Be$_{27}$PoS$_{26}$ (R3m) by r2SCAN meta-GGA -> volume of the conventional unit cell (hexagonal axes) 2409 Å³, number of formula units Z 3, volume per atom 14.87 Å³
BiLiNa$_2$O$_4$ (P$\bar{6}$m2) by revPBE -> unit cell volume 122.1 Å³, number of formula units Z 1, volume per atom 15.26 Å³
orthorhombic MoO$_3$ by vdW-DF-C09 -> unit cell volume 197.0 Å³, number of formula units Z 4
HoAgO$_2$ (R$\bar{3}$m) by DFT (PBEsol) (remark: not the ground state) -> cell volume V (hexagonal axes, 12 atoms) 164.1 Å³